Calculated properties

Crystal; Symmetry; System; Method; Remark; Result
MoNiPt2; I4/mmm; -; r2SCAN; -; "shear modulus 122 GPa; Young's modulus 320 GPa; Poisson ratio 0.31; density 16.1 g/cm³; hydrostatic bulk modulus 278 GPa; universal anisotropy index 0.96"
Hf3ZrN; Pm-3m; -; WC+SOC; -; density of states within about 0.2 eV of the Fermi level 0.835 states/eV per atom
RbAu(110) [Pm-3m] on top of KI(110) [Fm-3m]; -; -; r²SCAN+rVV10; -; "work of separation 0.36 J/m²; shortest distance across 3.35 Å; interface dipole -0.49 eV"
Zr5Ru4In; P4/mmm; -1.2% [100] uniaxial strain; mBEEF; -; "energy relative to the unstrained cell 2.611 meV/atom; uniaxial stress, positive in tension -3.268 GPa"
Pd2Au3Bi4; C2/m; -; r2SCAN; -; "field gradient Vzz (Pd) -3.63 ×10²¹ V/m²; field gradient's asymmetry (Pd) 0.50; quadrupole coupling size (Pd) 57.9 MHz; highest NQR line (Pd) 16.6 MHz"
CaGeN2(110) [I-42d] on top of Ga2Te5(100) [I4/m]; -; -; r²SCAN+rVV10; -; "work of separation 0.618 J/m²; shortest distance across 2.02 Å; interface dipole -0.504 eV"
Ba6BiSe2Br3; C2/m; -; r²SCAN+rVV10; -; "electrons per atom (filled shells, Se 4p) 5.4; band centre from the Fermi level (filled shells, Se 4p) -3.87 eV; electrons per atom (filled shells, Br 4p) 5.8; band centre from the Fermi level (filled shells, Br 4p) -6.18 eV"
Cu2GeSe3; P31m; -; r2SCAN; -; "field gradient Vzz (Ge) -5.21 ×10²¹ V/m²; field gradient's asymmetry (Ge) 0.00; quadrupole coupling size (Ge) 24.7 MHz; highest NQR line (Ge) 4.12 MHz"
Mg3Pd12Bi; P4/mmm; -; r2SCAN; -; "permittivity at 633 nm (ε1) -5.6; permittivity at 633 nm (ε2) 23"
Ba4PbP; P4/mmm; -; HSE06; -; volume 43.7 Å³ per atom
AgGa3As2Se2; P-4m2; O atom occupying an As lattice site (O_As); r²SCAN with HSE06 band edges; -; emission width at 300 K (hole capture at charge 0) 0.19 eV
NaNi2RuO6; R3; -; r²SCAN+U shifted to the HSE06 gap; -; "refractive index at long wavelengths 2.93; electronic permittivity 8.58; refractive index at 589 nm 4.07; birefringence at long wavelengths 0.238; birefringence at 589 nm 0.565; onset of direct absorption at 1 per μm 2.15 eV"
Na2Cu4S3; C2/m; holes; r²SCAN + SOC; The undoped crystal's own electrons and holes change the coefficient by 10 μV/K or more up to 10¹⁹ per cm³ at 300 K, up to 10²⁰ at 600 K and up to 10²⁰ at 900 K, and the second set's often at heavier doping and lower temperature too. Those values hang on the gap, and on giving electrons and holes the same relaxation time. r2SCAN usually makes a gap too narrow. HSE06 gives these bands a gap of 0.78 eV; "Seebeck coefficient at 300 K (doping 1e+18 per cm³) 176 μV/K; Seebeck coefficient at 300 K (doping 1e+19 per cm³) 290 μV/K; Seebeck coefficient at 300 K (doping 1e+20 per cm³) 134 μV/K; Seebeck coefficient at 300 K (doping 1e+21 per cm³) 28 μV/K"
YScZn; I4mm; -; r2SCAN; -; electrons outside the atoms per formula unit 0.03
perovskite LaLuO3; -; Zr atom occupying a La lattice site (Zr_La); DD-RSH-CAM; -; "transition level above valence band (+1/0) 5.71 eV; transition level below conduction band (+1/0) 1.88 eV; transition level above valence band (-2/-3) 6.61 eV; transition level below conduction band (-2/-3) 0.98 eV"
Ge2STe; Pmc21; nanosheet, 4 ML; r²SCAN+rVV10; -; cleavage energy 0.50 J/m²
Ba(BF4)2; C2/m; H interstitial (H_i); HSE06; -; "transition level above valence band (+1/-1) 6.28 eV; transition level below conduction band (+1/-1) 4.34 eV"
PrTeF; P4/nmm; -; WC; -; calculated band gap 0.00 eV
In3ThCl7; Cm; -; r²SCAN+rVV10; -; "mean Bader basin volume (In) 31.0 Å³; mean Bader basin volume (Th) 19.9 Å³; mean Bader basin volume (Cl) 32.3 Å³"
FePd5; Cmmm; -; r2SCAN; -; "largest atomic moment 3.59 μB; magnetisation 0.70 T; size of the spin polarisation at Fermi level 66 %; lead of parallel spins over the best other order 72 meV per magnetic atom"
Hf2Mn; Fd-3m; (311) facet; r2SCAN; -; "adsorption energy of O by r2SCAN -4.00 eV; adsorption energy of N by r2SCAN -4.09 eV; adsorption energy of N less that of O by r2SCAN -0.093 eV"
Ti4CuGe3; I4/mcm; -; r2SCAN; -; site moments (Ti) 0.35 μB
Ti2Rh2SbAs; Pm; Sb vacancy (V_Sb), 1b site (0.37, 0.5, 0.62); HSE06; further charges may be stable; "transition level above valence band (+1/0) 0.58 eV; transition level below conduction band (+1/0) 0.91 eV; transition level above valence band (0/-2) 0.82 eV; transition level below conduction band (0/-2) 0.68 eV; transition level above valence band (-2/-3) 1.30 eV; transition level below conduction band (-2/-3) 0.19 eV"
TiVMnCo; F-43m; -; r2SCAN; -; "magnetisation 0.25 T; spin polarisation at Fermi level 80 %"